First-principles data

formula  space group  functional  result
C9H12N2O5  P21, #4  r2SCAN+rVV10 shifted to the HSE06 gap  refractive index at long wavelengths 1.74; electronic permittivity 3.03; refractive index at 589 nm 1.79; birefringence at long wavelengths 0.096; birefringence at 589 nm 0.095; Abbe number 19
GaP1−xSbx (x = 0.875)–AlAs1−xSbx (x = 0.6875) heterointerface on a (110) InP substrate  -  HSE06 + spin-orbit coupling  electron barrier from the first layer into the second 0.005 eV; hole barrier from the first layer into the second 0.546 eV; calculated first layer's gap 0.630 eV; calculated second layer's gap 1.180 eV